With r2SCAN shifted to the HSE06 gap, we obtain for Rb<sub>2</sub>PuTa<sub>3</sub>O<sub>12</sub> (#166) a refractive index in the long-wavelength limit of 2.14, an ε<sub>inf</sub> of 4.56, a refractive index at a wavelength of 589 nm of 2.28, a birefringence in the long-wavelength limit of 0.008, a birefringence Δn at 589 nm of 0.033 and an energy at which direct absorption first reaches 1 per micrometre of 2.69 eV.
Calculations on Ge<sub>4</sub>Te<sub>9</sub> (#29) with r2SCAN+rVV10 yield an average volume of germanium atoms by Bader partitioning of 19.7 Å³ and an average volume of tellurium atoms by Bader partitioning of 43.0 Å³.
With DFT-PBEsol, we obtain for ZrIr2Ga (I4/mmm) an elastic constant C<sub>13</sub> of 191.4 GPa, an elastic constant C<sub>33</sub> of 326.4 GPa, an elastic constant C<sub>44</sub> of 94.26 GPa, a Poisson's ratio (Voigt–Reuss–Hill average) of 0.343, an isotropic aggregate V<sub>P</sub> of 4.819 km s⁻¹ and a speed of sound (shear waves, polycrystal) of 2.354 km s⁻¹.
Calculations on Rb<sub>7</sub>Ce<sub>4</sub>GdS<sub>12</sub> (#10) with r2SCAN+rVV10 yield a ρ of 4.01 g cm⁻³, an energy relative to the most stable decomposition products of 4 meV atom⁻¹ and a cohesive energy of 4.65 eV atom⁻¹.
With r2SCAN+U+rVV10, we obtain for TiVI<sub>6</sub> (#162) a mean-field ordering temperature of 81 K, a Curie–Weiss θ of -81 K, a magnon bandwidth of 14 meV and a maximum magnon velocity v<sub>max</sub> of 14 km s⁻¹.
With DFT-r2SCAN, we obtain for Pr<sub>3</sub>CoGe<sub>2</sub> (#62) (remark: 4f levels left out) a calculated E<sub>g</sub> of 0.0 eV.
With DFT-r2SCAN, we obtain for NbNiZn<sub>2</sub> (#123) a magnitude of e²qQ/h at the Ni site of 3.03 MHz, a highest nuclear quadrupole resonance frequency of nickel of 1.51 MHz, a principal component of the electric field gradient at the zinc site of -2.01 ×10²¹ V/m², a quadrupole asymmetry parameter for zinc of 0.00, a magnitude of e²qQ/h at the Zn site of 5.94 MHz and a highest nuclear quadrupole resonance frequency of zinc of 1.78 MHz.
Calculations on a cobalt-for-palladium substitution in L12 PdCu<sub>3</sub> (#221) (1/8 substitution) with DFT-PBEsol yield an energy of substitution of 1.2 eV.
Calculations on hexagonal intermetallic TaMoRu3Rh3 (P-6m2) with OFR2 yield a calculated E<sub>g</sub> of 0.0 eV.
Calculations on Sr2CuPtO6 (I4/m) with DFT-r2SCAN yield a heat of formation of -1.6 eV atom⁻¹.
With r2SCAN+rVV10, we obtain for CaSn2Te3 (Immm) (at 300 K) a phonon frequency below which 50% of the heat is carried for a grain size of 100 nm of 57 cm-1 and a phonon frequency below which 90% of the heat is carried for a grain size of 100 nm of 93 cm-1.
With r2SCAN+U, we obtain for Co<sub>3</sub>OF<sub>5</sub> (#2) a bulk-to-shear modulus ratio of 3.03, a longitudinal wave speed c<sub>L</sub> of 6.12 km s⁻¹, a transverse elastic wave velocity v<sub>t</sub> of 2.93 km s⁻¹, a v<sub>m</sub> of 3.29 km s⁻¹, a Debye temperature θ<sub>D</sub> of 437 K and a minimal lattice thermal conductivity (k<sub>min</sub>) of 1.3 W m-1 K-1.